First-principles data

r2SCAN+rVV10 gives monoclinic C6H4CdN4S2 (space group #11) an elastic tensor component C11 of 30.7 GPa, an elastic tensor component C12 of 4.0 GPa, an elastic tensor component C13 of 7.3 GPa, an elastic tensor component C22 of 38.7 GPa, an elastic tensor component C23 of 5.5 GPa and an elastic tensor component C33 of 15.8 GPa. r2SCAN+rVV10 gives Y(OH)2I (space group P21/m) an elastic tensor component C46 of 1.4 GPa. r²SCAN predicts that monoclinic Y2W2C3 (space group #12) has an elastic tensor component C44 of 111 GPa, an elastic tensor component C55 of 134 GPa, an elastic tensor component C66 of 122 GPa, an elastic tensor component C15 of 30.3 GPa, an elastic tensor component C25 of 3.6 GPa and an elastic tensor component C35 of 67.2 GPa. r²SCAN predicts that orthorhombic TaAl2 (space group #62) has an elastic tensor component C11 of 285 GPa, an elastic tensor component C12 of 121 GPa, an elastic tensor component C13 of 62.8 GPa, an elastic tensor component C22 of 240 GPa, an elastic tensor component C23 of 90.4 GPa and an elastic tensor component C33 of 277 GPa. r²SCAN gives triclinic Ni2Pt3 (space group #2) an elastic tensor component C11 of 347 GPa, an elastic tensor component C12 of 165 GPa, an elastic tensor component C13 of 164 GPa, an elastic tensor component C22 of 349 GPa, an elastic tensor component C23 of 173 GPa and an elastic tensor component C33 of 341 GPa. r²SCAN gives orthorhombic Sr2CaGa4 (space group #71) an elastic tensor component C11 of 87.8 GPa, an elastic tensor component C12 of 24.3 GPa, an elastic tensor component C13 of 23.2 GPa, an elastic tensor component C22 of 49.8 GPa, an elastic tensor component C23 of 26.0 GPa and an elastic tensor component C33 of 56.6 GPa. r2SCAN+rVV10 gives triclinic C16H15CdClN2O2S (space group #2) an elastic tensor component C44 of 5.7 GPa, an elastic tensor component C55 of 6.1 GPa, an elastic tensor component C66 of 9.2 GPa, an elastic tensor component C14 of -0.5 GPa, an elastic tensor component C15 of 2.0 GPa and an elastic tensor component C16 of -3.9 GPa. r2SCAN+rVV10 and r2SCAN gives orthorhombic Ba2ZnHfS5 (space group #36) an elastic tensor component C44 of 21.5 GPa, an elastic tensor component C55 of 38.2 GPa and an elastic tensor component C66 of 35.2 GPa. r²SCAN predicts that monoclinic NaSrBO3 (space group #14) has an elastic tensor component C44 of 26.8 GPa, an elastic tensor component C55 of 38.0 GPa, an elastic tensor component C66 of 60.5 GPa, an elastic tensor component C15 of -22.1 GPa, an elastic tensor component C25 of 13.4 GPa and an elastic tensor component C35 of -7.8 GPa. r²SCAN gives tetragonal Sc2Ru5GaSi2 (space group #127) an elastic tensor component C11 of 276 GPa, an elastic tensor component C12 of 183 GPa, an elastic tensor component C13 of 133 GPa, an elastic tensor component C33 of 340 GPa, an elastic tensor component C44 of 94.8 GPa and an elastic tensor component C66 of 110 GPa. r²SCAN predicts that monoclinic RbLuP2O7 (space group #14) has an elastic tensor component C11 of 53.2 GPa, an elastic tensor component C12 of 23.3 GPa, an elastic tensor component C13 of 19.5 GPa, an elastic tensor component C22 of 90.8 GPa, an elastic tensor component C23 of 18.5 GPa and an elastic tensor component C33 of 106 GPa. r²SCAN predicts that tetragonal Ca4AuIn3 (space group #123) has an elastic tensor component C11 of 61.1 GPa, an elastic tensor component C12 of 29.4 GPa, an elastic tensor component C13 of 36.4 GPa, an elastic tensor component C33 of 50.8 GPa, an elastic tensor component C44 of 36.2 GPa and an elastic tensor component C66 of 34.2 GPa. r2SCAN+U predicts that monoclinic RbNa7Co2O6 (space group #12) has an elastic tensor component C44 of 19.7 GPa, an elastic tensor component C55 of 30.6 GPa, an elastic tensor component C66 of 11.5 GPa, an elastic tensor component C15 of -2.0 GPa, an elastic tensor component C25 of -2.8 GPa and an elastic tensor component C35 of -7.4 GPa. r2SCAN+rVV10 predicts that monoclinic La4BiTe2S (space group #10) has an elastic tensor component C44 of 52.8 GPa, an elastic tensor component C55 of 51.3 GPa, an elastic tensor component C66 of 35.4 GPa, an elastic tensor component C15 of -22.8 GPa, an elastic tensor component C25 of 23.8 GPa and an elastic tensor component C35 of -0.4 GPa. r²SCAN predicts that tetragonal YBi2Cu2O4Se2 (space group #139) has an elastic tensor component C11 of 157 GPa, an elastic tensor component C12 of 78.8 GPa, an elastic tensor component C13 of 34.7 GPa, an elastic tensor component C33 of 86.7 GPa, an elastic tensor component C44 of 29.3 GPa and an elastic tensor component C66 of 68.9 GPa. r2SCAN+rVV10 predicts that C6H8Na2O11S2 (space group P-1) has an elastic tensor component C44 of 22.4 GPa, an elastic tensor component C55 of 6.9 GPa, an elastic tensor component C66 of 6.8 GPa, an elastic tensor component C14 of 1.7 GPa, an elastic tensor component C15 of -1.4 GPa and an elastic tensor component C16 of -0.8 GPa. r²SCAN gives monoclinic Sc6SbP3S2 (space group #12) an elastic tensor component C46 of -6.0 GPa. r²SCAN gives triclinic Cu6OF11 (space group #1) an elastic tensor component C44 of 85.2 GPa, an elastic tensor component C55 of 36.5 GPa, an elastic tensor component C66 of 34.5 GPa, an elastic tensor component C14 of 1.8 GPa, an elastic tensor component C15 of 2.0 GPa and an elastic tensor component C16 of -15.1 GPa. r²SCAN gives monoclinic Co2Ni2Rh (space group #12) an elastic tensor component C46 of 3.2 GPa. r²SCAN predicts that ScAu (space group Pm-3m) has an elastic tensor component C11 of 154 GPa, an elastic tensor component C12 of 98.1 GPa and an elastic tensor component C44 of 54.7 GPa. r²SCAN gives hexagonal Ca2Co12As7 (space group #174) an elastic tensor component C11 of 263 GPa, an elastic tensor component C12 of 106 GPa, an elastic tensor component C13 of 87.4 GPa, an elastic tensor component C33 of 226 GPa and an elastic tensor component C44 of 83.6 GPa. r²SCAN predicts that Hf2ZrNi2Pt2As4 (space group Pm) has an elastic tensor component C44 of 67.2 GPa, an elastic tensor component C55 of 50.6 GPa, an elastic tensor component C66 of 65.6 GPa and an elastic tensor component C35 of -21.5 GPa. r2SCAN+rVV10 gives triclinic C22H22MnN8O6S2 (space group #2) an elastic tensor component C45 of 0.5 GPa, an elastic tensor component C46 of 1.4 GPa and an elastic tensor component C56 of -1.5 GPa. r2SCAN+rVV10 gives C16H11CdIN2O (space group P-1) an elastic tensor component C44 of 7.1 GPa, an elastic tensor component C55 of 5.4 GPa, an elastic tensor component C66 of 4.3 GPa, an elastic tensor component C14 of -1.1 GPa, an elastic tensor component C15 of 1.7 GPa and an elastic tensor component C16 of 2.3 GPa. r²SCAN gives Ti4MoC4 (space group I4/m) an elastic tensor component C16 of 13.0 GPa. r²SCAN predicts that tetragonal TaNi4 (space group #87) has an elastic tensor component C16 of -36.8 GPa. r²SCAN predicts that rhombohedral La2SeF4 (space group #166) has an elastic tensor component C11 of 185 GPa, an elastic tensor component C12 of 93.3 GPa, an elastic tensor component C13 of 45.3 GPa, an elastic tensor component C33 of 166 GPa, an elastic tensor component C44 of 35.2 GPa and an elastic tensor component C14 of 7.6 GPa. r²SCAN predicts that ZrPd2Au (space group I4/mmm) has an elastic tensor component C11 of 240 GPa, an elastic tensor component C12 of 158 GPa, an elastic tensor component C13 of 139 GPa, an elastic tensor component C33 of 257 GPa, an elastic tensor component C44 of 83.9 GPa and an elastic tensor component C66 of 96.7 GPa. r²SCAN gives triclinic Ca2ZrTiSi2O10 (space group #2) an elastic tensor component C44 of 79.9 GPa, an elastic tensor component C55 of 81.2 GPa, an elastic tensor component C66 of 82.3 GPa, an elastic tensor component C14 of -6.4 GPa, an elastic tensor component C15 of 35.9 GPa and an elastic tensor component C16 of -44.9 GPa. r²SCAN gives orthorhombic EuNi2Ga3 (space group #63) an elastic tensor component C11 of 130 GPa, an elastic tensor component C12 of 79.3 GPa, an elastic tensor component C13 of 57.2 GPa, an elastic tensor component C22 of 174 GPa, an elastic tensor component C23 of 69.6 GPa and an elastic tensor component C33 of 193 GPa. r2SCAN+rVV10 predicts that LaC (space group C2/m) has an elastic tensor component C46 of -1.1 GPa. r2SCAN+rVV10 gives tetragonal Ba2Cd (space group #139) an elastic tensor component C11 of 30.7 GPa, an elastic tensor component C12 of 10.0 GPa, an elastic tensor component C13 of 9.3 GPa, an elastic tensor component C33 of 22.2 GPa, an elastic tensor component C44 of 7.7 GPa and an elastic tensor component C66 of 12.8 GPa.